Task: estimate the r²SCAN result for Rh3InSnSe2 in R-3m.
Answer: cell volume V (hexagonal axes) 394.2 Å³ and number of formula units Z 3

Q: What does PBE+D3 give for NbO₂Cl in Pnma?
A: The cell volume V (16 atoms) is 296.2 Å³.